crystal; space group; case; functional; remark; result
SiC; P6_3mc; boron-for-carbon substitution (BC), Wyck. 2a, frac. coords. 0 0 0.17; r2SCAN with HSE06 band edges; -; "number of unpaired electrons (q = +1) 0.00; number of unpaired electrons (q = 0) 1; number of unpaired electrons (q = -1) 0.00"
δ-GeS2; I4_1/acd; gallium-for-germanium substitution (GaGe); r2SCAN+rVV10 with HSE06 band edges; further charges may be stable; "number of unpaired electrons (q = 0) 1; number of unpaired electrons (q = -1) 0.00"
Mg2CdS3; Fdd2; interstitial Mg; r2SCAN with HSE06 band edges; further charges may be stable; "number of unpaired electrons (q = +2) 0.00; number of unpaired electrons (q = +1) 1"
Al7BN8; Cm; vanadium-for-aluminum substitution, 4b site (0.34, 0.24, 0.17); r2SCAN with HSE06 band edges; -; "number of unpaired electrons (q = +2) 0.00; number of unpaired electrons (q = +1) 1; number of unpaired electrons (q = 0) 2; number of unpaired electrons (q = -1) 3; number of unpaired electrons (q = -2) 2"